{"formula": "hexagonal Ti5Si3(10-10)/cubic PbS(110)", "xc": "r2SCAN+rVV10", "shortest distance across [Å]": 2.35}
{"formula": "tetragonal TiAl(001)/tetragonal SrO2(001)", "xc": "r2SCAN+rVV10", "shortest distance across [Å]": 1.84, "interface dipole [eV]": 2.07}